Computed values

tetragonal VAu in P4/mmm (on the lattice of VPt) was studied in r2SCAN+SOC, where its basal-plane ρλ equals 5.299 10⁻¹⁶ Ω m² and its (ρλ)_c equals 9.218 10⁻¹⁶ Ω m².
Within r2SCAN+rVV10, triclinic C20H32Ag2N6O6P2 in P-1 is found to have a shear modulus G of 6.8 GPa, a Young's modulus of 18.4 GPa, a ν of 0.35, a mass density of 2.00 g/cm³, an incompressibility K of 18.6 GPa and an elastic anisotropy (universal index) of 3.9.
orthorhombic LuSiNO2 in Imma (on the lattice of LuTiNO2) was studied in B1WC, where its strong optical absorption onset E_onset at 10 μm⁻¹ equals 4.487 eV, its reflectivity at 589 nm equals 15.60 %, its real part of the complex refractive index at 589 nm equals 2.306, its optical constant k at λ = 589 nm equals 0.000, its real part of the complex refractive index at 193 nm equals 2.850 and its optical constant k at λ = 193 nm equals 0.959.
Within r²SCAN, S on N's site next to a vacancy of N in BN in F-43m (remark: S_N–v_N(0) can rearrange into a lower defect; S_N–v_N can rearrange into a lower defect) is found to have a metastable acceptor ionization energy (−/0) of 5.06 eV.